First-principles data

Compound, Space group, Functional, Remark, Result
GeAt₂, R3̄m, r2SCAN+rVV10 shifted to the HSE06 gap, -, "computed onset–gap separation (E_onset − E_gap) 0.31 eV; direct absorption edge (α = 10 μm⁻¹) 2.52 eV; linear absorption coefficient (direct transitions, 589 nm) 1.1 per μm; limiting efficiency of a 0.5-micrometre-thick solar cell based on the direct absorption spectrum 20.0 %"
C₄H₈Br₄STe, P1̄, r2SCAN+rVV10 shifted to the HSE06 gap, -, "computed onset–gap separation (E_onset − E_gap) 0.03 eV; direct absorption edge (α = 10 μm⁻¹) 2.86 eV; linear absorption coefficient (direct transitions, 589 nm) 0.00 per μm; limiting efficiency of a 0.5-micrometre-thick solar cell based on the direct absorption spectrum 8.4 %"
Pb₄GeTe₅, I4, r2SCAN shifted to the HSE06 gap with spin–orbit coupling, -, "computed onset–gap separation (E_onset − E_gap) 0.03 eV; direct absorption edge (α = 10 μm⁻¹) 0.95 eV; linear absorption coefficient (direct transitions, 589 nm) 110 per μm; limiting efficiency of a 0.5-micrometre-thick solar cell based on the direct absorption spectrum 10.9 %"
C₁₆H₁₂O₃, P2₁, r2SCAN+rVV10 shifted to the HSE06 gap, -, "computed onset–gap separation (E_onset − E_gap) 0.01 eV; direct absorption edge (α = 10 μm⁻¹) 2.63 eV; linear absorption coefficient (direct transitions, 589 nm) 0.00 per μm; limiting efficiency of a 0.5-micrometre-thick solar cell based on the direct absorption spectrum 12.7 %"
Tl2ThSnTe4, P2/m, r2SCAN+rVV10 shifted to the HSE06 gap, -, "computed onset–gap separation (E_onset − E_gap) 0.58 eV; direct absorption edge (α = 10 μm⁻¹) 2.07 eV; linear absorption coefficient (direct transitions, 589 nm) 13 per μm; limiting efficiency of a 0.5-micrometre-thick solar cell based on the direct absorption spectrum 19.7 %"
ScNbPd2Sn2, Pmn21, r2SCAN shifted to the HSE06 gap, -, "computed onset–gap separation (E_onset − E_gap) 0.61 eV; direct absorption edge (α = 10 μm⁻¹) 1.39 eV; linear absorption coefficient (direct transitions, 589 nm) 64 per μm; limiting efficiency of a 0.5-micrometre-thick solar cell based on the direct absorption spectrum 12.1 %"
In₁₁Sb₃O₂₄, P1, r2SCAN shifted to the HSE06 gap, -, "computed onset–gap separation (E_onset − E_gap) 0.51 eV; direct absorption edge (α = 10 μm⁻¹) 4.08 eV; linear absorption coefficient (direct transitions, 589 nm) 0.00 per μm; limiting efficiency of a 0.5-micrometre-thick solar cell based on the direct absorption spectrum 4.0 %"
CuSiAsS, R3m, r2SCAN shifted to the HSE06 gap, -, "computed onset–gap separation (E_onset − E_gap) 0.49 eV; direct absorption edge (α = 10 μm⁻¹) 2.20 eV; linear absorption coefficient (direct transitions, 589 nm) 3.7 per μm; limiting efficiency of a 0.5-micrometre-thick solar cell based on the direct absorption spectrum 18.3 %"
Ba2SmInS5, Cmc21, r2SCAN+rVV10 shifted to the HSE06 gap, 4f levels left out, "computed onset–gap separation (E_onset − E_gap) 0.13 eV; direct absorption edge (α = 10 μm⁻¹) 3.77 eV; linear absorption coefficient (direct transitions, 589 nm) 0.00 per μm; limiting efficiency of a 0.5-micrometre-thick solar cell based on the direct absorption spectrum 7.9 %"
Ag₃AmF₇, Cm, r2SCAN shifted to the HSE06 gap, -, "computed onset–gap separation (E_onset − E_gap) 0.01 eV; direct absorption edge (α = 10 μm⁻¹) 1.76 eV; linear absorption coefficient (direct transitions, 589 nm) 18 per μm; limiting efficiency of a 0.5-micrometre-thick solar cell based on the direct absorption spectrum 28.6 %"
Cs3GaP2, P21/c, r2SCAN+rVV10 shifted to the HSE06 gap, -, "computed onset–gap separation (E_onset − E_gap) 0.14 eV; direct absorption edge (α = 10 μm⁻¹) 2.54 eV; linear absorption coefficient (direct transitions, 589 nm) 1.7 per μm; limiting efficiency of a 0.5-micrometre-thick solar cell based on the direct absorption spectrum 21.9 %"
KOsOCl₄, C2/m, r2SCAN+rVV10 shifted to the HSE06 gap, -, computed onset–gap separation (E_onset − E_gap) 0.01 eV; direct absorption edge (α = 10 μm⁻¹) 2.24 eV; limiting efficiency of a 0.5-micrometre-thick solar cell based on the direct absorption spectrum 27.5 %
BaHoAgSe₂S, Cmcm, r2SCAN+rVV10 shifted to the HSE06 gap, 4f levels left out, "computed onset–gap separation (E_onset − E_gap) 0.55 eV; direct absorption edge (α = 10 μm⁻¹) 3.66 eV; linear absorption coefficient (direct transitions, 589 nm) 0.00 per μm; limiting efficiency of a 0.5-micrometre-thick solar cell based on the direct absorption spectrum 6.9 %"
InTaVO6, C2/c, r2SCAN+U shifted to the HSE06 gap, -, "computed onset–gap separation (E_onset − E_gap) 0.01 eV; direct absorption edge (α = 10 μm⁻¹) 4.46 eV; linear absorption coefficient (direct transitions, 589 nm) 0.00 per μm; limiting efficiency of a 0.5-micrometre-thick solar cell based on the direct absorption spectrum 8.7 %"
γ-NaAsSe2, Pc, r2SCAN+rVV10 shifted to the HSE06 gap, -, "computed onset–gap separation (E_onset − E_gap) 0.20 eV; direct absorption edge (α = 10 μm⁻¹) 2.47 eV; linear absorption coefficient (direct transitions, 589 nm) 2.6 per μm; limiting efficiency of a 0.5-micrometre-thick solar cell based on the direct absorption spectrum 21.4 %"
CuN₃, I4₁/amd, r2SCAN+rVV10 shifted to the HSE06 gap, -, "computed onset–gap separation (E_onset − E_gap) 0.04 eV; direct absorption edge (α = 10 μm⁻¹) 2.69 eV; linear absorption coefficient (direct transitions, 589 nm) 1.3 per μm; limiting efficiency of a 0.5-micrometre-thick solar cell based on the direct absorption spectrum 19.7 %"